First-principles data

According to r2SCAN+rVV10, KCs2P (space group P63/mmc) has an average Bader volume of Cs of 41.8 Å³, an average Bader volume of K of 25.5 Å³ and an average Bader volume of P of 52.4 Å³.